{"compound": "CuGaAl", "space_group": "F-43m", "method": "MACE-MPA-0 (machine-learned potential)", "lowest q = 0 optical phonon frequency ν_opt (minus sign if imaginary) [cm⁻¹]": 169.1}
{"compound": "tetragonal silver tantalate", "method": "DFT (r2SCAN)", "CBM effective mass [mₑ]": 0.46}
{"compound": "Rb2HgSnTe4", "space_group": "I-42m", "system": "(110) surface, ending in half a plane of Rb over Te, from the bulk band edges", "method": "hybrid DFT (HSE06)", "E_vac − E_VBM [eV]": 3.66}
{"compound": "NbPdAu2", "space_group": "P4/mmm", "method": "DFT (r2SCAN)", "CIE L*": 81, "CIE 1976 a* coordinate": 6, "color parameter b*": 1, "chroma (C*ab)": 6}
{"compound": "YHCl2", "space_group": "P63/mmc", "method": "r2SCAN+rVV10", "CBM effective mass [mₑ]": 2.40}
{"compound": "Na3CuH4", "space_group": "Pmn21", "method": "DFT (r2SCAN)", "hull distance [meV per atom]": 40, "atomization energy per atom [eV/atom]": 2.26, "ρ [g/cc]": 2.10}
{"compound": "Rb2KCu3P2", "space_group": "R-3m", "method": "DFT (r2SCAN)", "calculated smallest valence-to-conduction band gap at the same k-point [eV]": 1.602}
{"compound": "KHf2N3", "space_group": "P-3m1", "method": "DFT-PBEsol", "lowest q = 0 optical phonon frequency ν_opt (minus sign if imaginary) [cm⁻¹]": 70.87, "mean clamped-ion dielectric constant": 7.213, "n∞ (orientational average)": 2.686, "signed birefringence (nε − nω)": -0.639}
{"compound": "alpha-aluminium oxide", "system": "H_i-La_Al pair", "method": "DFT (r2SCAN)", "remark": "the host may rearrange around La_Al–H_i(+3)", "charge-state transition level (+3/+2) referenced to the VBM [eV]": -0.51}
{"compound": "C18H14N2O", "space_group": "C2/c", "method": "r2SCAN+rVV10", "hole effective mass perpendicular to the ab plane [mₑ]": 6.2, "m*h,a [mₑ]": 29, "hole effective mass along b [mₑ]": 31}
{"compound": "Al2Si2O7", "space_group": "C2/c", "system": "Cl_O center, 8f site, fractional coordinates 0.21, 0.42, 0.11", "method": "hybrid DFT (HSE06)", "charge-state transition level (+1/−1) referenced to the VBM [eV]": 5.54, "charge-state transition level (+1/−1) under the CBM [eV]": 1.65}
{"compound": "Ag2ZnSnTe3S", "space_group": "Cm", "system": "temp. 300 K", "method": "r2SCAN+rVV10", "lattice contribution to the thermal conductivity [W/m-K]": 0.98, "isotope-pure lattice thermal conductivity (LTC) [W/m-K]": 0.99, "lattice thermal conductivity of a polycrystal with 100 nm grains [W/m-K]": 0.72, "phonon thermal diffusivity [mm²/s]": 0.72, "heat capacity at constant volume (Cv) [MJ/(m³ K)]": 1.37, "heat-capacity-weighted anharmonic linewidth (% of frequency)": 5.0}
{"compound": "ThBiSb", "space_group": "P4/nmm", "method": "vdW-DF-cx", "ρ [g/cc]": 10.43, "signed distance to the hull of all other phases (positive above) [meV per atom]": 45, "total DOS at the Fermi energy [per eV per atom]": 0.43}
{"compound": "RbNaBeBr4", "space_group": "P21/m", "method": "r2SCAN+rVV10", "hull distance [meV per atom]": 6, "atomization energy per atom [eV/atom]": 3.29, "ρ [g/cc]": 3.59}
{"compound": "HfCrFeAl", "space_group": "F-43m", "method": "DFT (r2SCAN)", "Hf 5d orbital occupancy per atom": 3.3, "centroid of the occupied Hf 5d PDOS (E_VBM = 0) [eV]": -2.21, "Cr 3d orbital occupancy per atom": 5.0, "centroid of the occupied Cr 3d PDOS (E_VBM = 0) [eV]": -2.31, "Fe 3d orbital occupancy per atom": 7.0, "centroid of the occupied Fe 3d PDOS (E_VBM = 0) [eV]": -1.30}
{"compound": "(CuxP1−x)2O (x = 0.75)", "space_group": "Pn-3m", "system": "random-alloy phase", "method": "DFT (r2SCAN)", "remark": "The cell didn't keep the structure that is given, since its atoms moved up to 2.7 Å from their sites and it was strained by 6%, so its values are those of a distorted form", "mixing enthalpy ΔH_mix [meV per atom]": -216.6, "regular solution parameter Ω [eV per shared site]": -1.733, "ρ [g/cc]": 5.14, "deviation from Vegard's law, (V − V_Vegard)/V_Vegard [%]": 4.7}
{"compound": "LaYGe3", "space_group": "Cmcm", "system": "(001) surface, 4.0 Å thin film", "method": "DFT (r2SCAN)", "vacuum work function [eV]": 3.90}
{"compound": "dititanium nitride", "space_group": "P-3m1", "method": "DFT (LDA)", "lowest q = 0 optical phonon frequency ν_opt (minus sign if imaginary) [cm⁻¹]": 200.6}
{"compound": "YIrAl5", "space_group": "P4/mmm", "method": "PBEsol with spin–orbit coupling", "a-axis resistivity at 300 K [uOhm cm]": 11, "c-axis resistivity at 300 K [uOhm cm]": 26}
{"compound": "Cs2HgSnTe4", "space_group": "I-42m", "system": "(110) surface", "method": "r2SCAN+rVV10", "E_vac − E_VBM [eV]": 3.23}
{"compound": "UI2Cl", "space_group": "Cmcm", "method": "r2SCAN+rVV10 shifted to the HSE06 gap", "calculated excess of the optical onset over the energy gap [eV]": 0.04, "photon energy hν at the 10 per micron onset of direct absorption [eV]": 1.93, "maximum theoretical PV efficiency for a 0.5-micrometer-thick absorber (direct absorption only) [%]": 26.9}
{"compound": "AgScCr2O8·2H2O", "space_group": "P-1", "system": "electrons in the conduction band", "method": "HSE06 with spin–orbit coupling", "Seebeck coefficient S at T = 300 K and doping concentration 1e+18 cm⁻³ [μV K⁻¹]": -720, "Seebeck coefficient S at T = 300 K and doping concentration 1e+19 cm⁻³ [μV K⁻¹]": -522, "Seebeck coefficient S at T = 300 K and doping concentration 1e+20 cm⁻³ [μV K⁻¹]": -324, "Seebeck coefficient S at T = 300 K and doping concentration 1e+21 cm⁻³ [μV K⁻¹]": -136}
{"compound": "Bi3InSe6", "space_group": "R3m", "system": "electrons in the conduction band", "method": "r2SCAN with spin–orbit coupling", "remark": "The undoped crystal's own electrons and holes change the coefficient by 10 μV/K or more up to 10¹⁹ per cm³ at 600 K and up to 10¹⁹ at 900 K, and the second set's often at heavier doping and lower temperature too. Those values hang on the gap, and on giving electrons and holes the same relaxation time. r2SCAN usually makes a gap too narrow. HSE06 gives these bands a gap of 0.29 eV", "maximum S²σ/τ at 600 K for abs(S) ≥ 100 μV/K [×10¹⁰ W/(m K² s)]": 4.4, "maximum S²σ/τ at 900 K for abs(S) ≥ 100 μV/K [×10¹⁰ W/(m K² s)]": 7.3}
{"compound": "Pd5As", "space_group": "C2/m", "method": "DFT (r2SCAN)", "average atomic basin volume of palladium from Bader analysis [Å^3]": 15.4, "average atomic basin volume of arsenic from Bader analysis [Å^3]": 13.7}